DFT results

formula & space group & case & functional & remark & result \\
\hline
C$_{18}$H$_{12}$MnNO$_{7}$ & P-1, #2 & - & r2SCAN+rVV10 & - & magnitude of the Mn quadrupole coupling constant 44.0 MHz; highest Mn NQR frequency 11.6 MHz \\
monolayer WSi2N4 on Fe(100) & - & - & r2SCAN+rVV10 & - & unrelaxed work of separation W$_{sep}$ 0.423 J m⁻²; interlayer distance 3.04 angstrom; work function Φ of the contact 3.781 eV; ΔE$_{vac}$ on adding the sheet -0.717 eV \\
rutile TiO2 & P42/mnm & Cu on Ti's site & HSE06 hybrid DFT & further charges may be stable & (−/2−) CTL above the VBM 0.96 eV; (−/2−) CTL below the CBM 2.44 eV; (2−/3−) CTL above the VBM 2.87 eV; (2−/3−) CTL below the CBM 0.53 eV \\
strontium calcium telluride (SrCa$_{5}$Te$_{6}$) & C2/m, #12 & - & r2SCAN and r2SCAN+rVV10 & - & ω$_{LO}$,max 224 1/cm \\
Rb2CuVS4 & Fddd & - & r2SCAN+rVV10 and r2SCAN & - & frequency of the most intense IR-active phonon 468 1/cm; intensity of the strongest IR band 690 km/mol; combined IR intensity of all vibrational modes 1402 km/mol; ω$_{LO}$,max 498 1/cm \\
CsSb(PO$_{4}$)$_{2}$ & P-3, #147 & - & r2SCAN meta-GGA & - & density-of-states mass of conduction electrons 1.1 m₀; effective density of states in the conduction band at 300 K 3e+19 cm^-3; energy difference between the first and second conduction bands 3.06 eV; m$_{h}$* 4.1 m₀; m*$_{DOS}$,h 7.4 m₀; effective density of states for holes at T = 300 K 5.1e+20 cm^-3 \\
FeGe$_{2}$F$_{6}$ & P-1, #2 & (001) biaxial strain, ε = -2% & PBEsol+DMFT & - & maximum dynamically screened moment of a d shell in the paramagnetic state 3.914 μ_B; largest instantaneous d-electron local moment 3.925 μ_B \\
Sr-Zn-In compound SrZn$_{2}$In$_{2}$ & I4/mmm, #139 & - & r2SCAN meta-GGA & - & worst-axis ρ$_{0λ}$ 15.2 ×10⁻¹⁶ Ω m² \\
trimagnesium diantimonide (Mg$_{3}$Sb$_{2}$) & Ia-3, #206 & - & r2SCAN+rVV10 & - & distance between the nearest magnesium and antimony atoms 2.81 angstrom \\
HfZr4C4 & I4/m & - & r2SCAN meta-GGA & - & crystallographic density D$_{x}$ 7.54 g/cm3; energy relative to competing phases 36 meV per atom; cohesive energy E$_{c}$ 7.56 eV/atom; electronic DOS g(E$_{F}$) 0.24 per eV per atom \\
indium aluminum antimonide (In$_{3}$Al$_{4}$Sb$_{7}$) & R3m, #160 & - & PET-OMat-S (machine-learned potential) & - & enthalpy of formation -0.11 eV/atom \\
LuAlO3 & Pnma & - & DD-r2SCANH with spin-orbit coupling & - & lowest direct band-to-band transition energy minus band gap in DD-r2SCANH 0.00 eV \\
sodium calcium lead fluoride (Na$_{2}$CaPbF$_{6}$) & R3, #146 & - & r2SCAN meta-GGA & - & density-of-states mass of conduction electrons 1.0 m₀; effective density of states in the conduction band at 300 K 2.5e+19 cm^-3; energy difference between the first and second conduction bands 1.66 eV; m$_{h}$* 8.7 m₀; m*$_{DOS}$,h 16 m₀; effective density of states for holes at T = 300 K 1.7e+21 cm^-3 \\
Zr3C2Sb & P63/mmc & - & r2SCAN meta-GGA & - & ratio of absorption cross-section to particle volume for a small sphere suspended in water at wavelengths of 400 to 700 nm 19 μm²/μm³; ratio of absorption cross-section to particle volume for a small sphere suspended in water at wavelengths of 700 to 1350 nm 5.4 μm²/μm³ \\
Ca-Ir-Au compound Ca$_{2}$IrAu & P4/mmm, #123 & - & r2SCAN meta-GGA & - & occupation n_5d per Ir atom 8.7; centre of gravity of the occupied Ir 5d states with respect to the Fermi energy -1.75 eV; occupation n_5d per Au atom 9.9; centre of gravity of the occupied Au 5d states with respect to the Fermi energy -4.73 eV \\
CdSbP & C2 & - & r2SCAN+rVV10 and r2SCAN & - & stiffness matrix element C$_{46}$ 2.4 GPa \\
Sr5CaO6 & C2/m & - & r2SCAN meta-GGA & without LO-TO splitting & top zone-centre optical mode 443 1/cm \\
barium copper ruthenium oxide (Ba$_{10}$CuRu$_{4}$O$_{20}$) & I4/m, #87 & - & r2SCAN meta-GGA & - & local magnetic moment on Cu 0.61 μ_B \\
KVMoF6 & P312 & - & r2SCAN+U shifted to the HSE06 gap & - & RI (long-wavelength limit) 1.48; high-frequency dielectric constant ε$_{∞}$ 2.20; real part of the complex refractive index at 589 nm 1.50; zero-frequency electronic birefringence Δn(0) 0.035; optical birefringence at 589 nm 0.042; Abbe number V$_{d}$ 44 \\
barium thorium beryllium arsenide (Ba$_{2}$ThBe$_{2}$As$_{4}$) & C2/m, #12 & - & r2SCAN+rVV10 & - & formation energy relative to the convex hull 50 meV per atom; cohesive energy E$_{c}$ 4.52 eV/atom; crystallographic density D$_{x}$ 6.02 g/cm3; formation energy with SOC -1.099 eV/atom \\
CuZnSb & Cmcm & - & r2SCAN meta-GGA & doubtful & N(E) within ~0.2 eV of E$_{F}$ 0.265 states/eV per atom \\
Na3Zn4F12 & Im-3 & - & r2SCAN meta-GGA & - & free-carrier plasma frequency 1.74 eV; root-mean-square Fermi velocity 2.34 ×10⁵ m/s; bulk resistivity × electron mean free path 41.0 ×10⁻¹⁶ Ω m²; transport spin polarization P$_{t}$ -87 % \\
AlCl3 & R-3 & at 3 GPa & HSE06+D3(BJ) & - & computed direct gap E$_{g}$,dir 6.973 eV \\
LaFeSi2 & Cmcm & (100) surface, 4.1 Å film & DFT (PBEsol) & - & WF 3.49 eV \\